Calculated properties

compound & symmetry & method & Ag root mean square displacement (1D RMSD) at 0 K [Å] & Cu root mean square displacement (1D RMSD) at 0 K [Å] & Fe root mean square displacement (1D RMSD) at 0 K [Å] & O root mean square displacement (1D RMSD) at 0 K [Å] \\
\hline
Ag$_{2}$CuFeO$_{4}$ & P2/m, monoclinic & r2SCAN+U & 0.040 & 0.037 & 0.040 & 0.053 \\